Simulation summary

[r²SCAN with HSE06 band edges] orthorhombic NH4CsF2 (space group Pnma), Ho at the Cs position, in equilibrium with the phases into which the crystal would decompose (remark: further charges may be stable): formation energy with the Fermi level at midgap = -0.13 eV
[r²SCAN with HSE06 band edges] trigonal Mg2ZnO3 (space group P-3m1), Li at the Zn position, in the growth that favours it most (remark: further charges may be stable): formation energy with the Fermi level at midgap = -0.66 eV
[r²SCAN+rVV10 with HSE06 band edges] monoclinic BaB2Se4 (space group Cc), B vacancy defect, site 4a at 0.31 0.14 0.59, in the growth that favours it most: formation energy with the Fermi level at midgap = 0.73 eV
[r²SCAN with HSE06 band edges] wurtz-stannite AgCd2GaS4, Eu at the Cd position, in the growth that favours it most: formation energy with the Fermi level at midgap = 0.94 eV
[r²SCAN with HSE06 band edges] tetragonal Mg2CdZnS4 (space group I-42m), Mg vacancy defect, in the growth that favours it most: formation energy with the Fermi level at midgap = 2.01 eV
[r²SCAN with HSE06 band edges] tetragonal ZnGa2SiAs4 (space group I-42m), Cr at the Zn position, in the growth that favours it most: formation energy with the Fermi level at midgap = 1.05 eV
[r²SCAN with HSE06 band edges] SrBi6O4(PO4)4 (space group P-1), Sn on Bi's site, site 2i at 0.19 0.7 0.67, in the growth that favours it most (remark: further charges may be stable): formation energy with the Fermi level at midgap = 1.21 eV
[r²SCAN+rVV10 with HSE06 band edges] alpha-NaFeO2-type potassium bismuth sulfide, F at the S position, in the growth that favours it most: formation energy with the Fermi level at midgap = 0.26 eV
[r²SCAN+rVV10 with HSE06 band edges] monoclinic CsOH·3H2O (space group P21/c), interstitial Li atom, in the growth that favours it most (remark: further charges may be stable): formation energy with the Fermi level at midgap = 0.80 eV
[r²SCAN with HSE06 band edges] Ca3Cu2Zn2As4 (space group P-3m1), Li on Zn's site, in the growth that favours it most (remark: Its formation energy is below zero at every Fermi level, so either the crystal takes up this defect in bulk, or a competing phase that would limit it isn't listed): formation energy with the Fermi level at midgap = -0.98 eV
[r²SCAN with HSE06 band edges] triclinic FeSi4P4 (space group P1), Ge at the P position, site 1a at 0.63 0.4 0.12, in the growth that favours it most: formation energy with the Fermi level at midgap = 1.18 eV
[r²SCAN with HSE06 band edges] α-CaAlF5 (space group C2/c), Al on Ca's site, in the growth that favours it most (remark: further charges may be stable): formation energy with the Fermi level at midgap = -0.22 eV
[r²SCAN with HSE06 band edges] rhombohedral Sr6YRh(BO3)6 (space group R-3), Rh vacancy defect, in the growth that favours it most (remark: further charges may be stable): formation energy with the Fermi level at midgap = 1.14 eV
[r²SCAN with HSE06 band edges] Ca2BiVO6 (space group Cmc21), interstitial H, in the growth that favours it most (remark: further charges may be stable): formation energy with the Fermi level at midgap = 1.03 eV
[r²SCAN with HSE06 band edges] K3(SeO4)F (space group I4/mcm), S on O's site, in the growth that favours it most (remark: further charges may be stable): formation energy with the Fermi level at midgap = 5.17 eV
[r²SCAN+rVV10 with HSE06 band edges] hexagonal La3CuSiSe7 (space group P63), Si vacancy defect, in the growth that favours it most (remark: further charges may be stable): formation energy with the Fermi level at midgap = 2.19 eV
[r²SCAN+rVV10 with HSE06 band edges] trigonal mercury telluride (space group P3221), Hg self-interstitial, in the growth that favours it most (remark: further charges may be stable): formation energy with the Fermi level at midgap = 0.72 eV
[r²SCAN with HSE06 band edges] tetragonal Sr3Ga2O6 (space group I4/mmm), O self-interstitial, in the growth that favours it most (remark: further charges may be stable): formation energy with the Fermi level at midgap = 0.35 eV
[r²SCAN with HSE06 band edges] monoclinic Bi4V2O11 (space group Cm), F at the O position, site 4b at 0.32 0.25 0.71, in the growth that favours it most (remark: further charges may be stable; The perfect crystal gains by a distortion that a defect or a carrier set off in another calculation, so it is probably unstable at 0 K, and these numbers are for the undistorted form): formation energy with the Fermi level at midgap = -0.09 eV
[r²SCAN+rVV10 with HSE06 band edges] monoclinic MgCdTe2 (space group Cm), N at the Te position, site 2a at 0.81 0 0.93, in the growth that favours it most (remark: further charges may be stable): formation energy with the Fermi level at midgap = 1.82 eV
[r²SCAN+rVV10 with HSE06 band edges] rhombohedral bismuth triiodide, interstitial H atom, in the growth that favours it most (remark: further charges may be stable): formation energy with the Fermi level at midgap = 1.71 eV
[r²SCAN with HSE06 band edges] rhombohedral RbTmO2 (space group R-3m), Zr at the Tm position, in the growth that favours it most (remark: further charges may be stable): formation energy with the Fermi level at midgap = -0.77 eV
[r²SCAN+rVV10 with HSE06 band edges] chalcopyrite InAlAs2, In-on-Al antisite defect, in the growth that favours it most: formation energy with the Fermi level at midgap = 0.10 eV
[r²SCAN with HSE06 band edges] tetragonal Cu3Ga3SiSe8 (space group P-4), Al at the Si position, in the growth that favours it most: formation energy with the Fermi level at midgap = -0.31 eV
[r²SCAN with HSE06 band edges] orthorhombic Sr3WN4 (space group Pmn21), W-on-Sr antisite defect, site 4b at 0.24 0.33 0.5, in the growth that favours it most: formation energy with the Fermi level at midgap = 4.63 eV
[r²SCAN with HSE06 band edges] tetragonal Zn3BeS4 (space group I-42m), S vacancy defect, in the growth that favours it most (remark: further charges may be stable): formation energy with the Fermi level at midgap = 1.85 eV
[r²SCAN with HSE06 band edges] 15R-silicon carbide (space group R3m), interstitial H atom, in the growth that favours it most: formation energy with the Fermi level at midgap = 2.75 eV
[r²SCAN with HSE06 band edges] pyrochlore yttrium pyrogermanate (space group Fd-3m), N at the O position, site 48f at 0.42 0.12 0.12, in the growth that favours it most (remark: further charges may be stable): formation energy with the Fermi level at midgap = 2.74 eV
[r²SCAN+rVV10 with HSE06 band edges] monoclinic InSiSe3 (space group C2/m), O at the Se position, site 4i at 0.42 0 0.76, in the growth that favours it most: formation energy with the Fermi level at midgap = 1.53 eV
[r²SCAN with HSE06 band edges] zinc oxide, Co at the Zn position, in the growth that favours it most (remark: further charges may be stable): formation energy with the Fermi level at midgap = 0.05 eV
[r²SCAN with HSE06 band edges] tetragonal Zn4BeS5 (space group I-4m2), Be vacancy defect, in the growth that favours it most: formation energy with the Fermi level at midgap = 0.33 eV